DFT results

Compound; Symmetry; expt.; Functional; Band gap at 300 K in r2SCAN [eV]
chalcopyrite zinc germanium arsenide; I-42d, #122; band gap 1.15 eV; r2SCAN meta-GGA; 0.48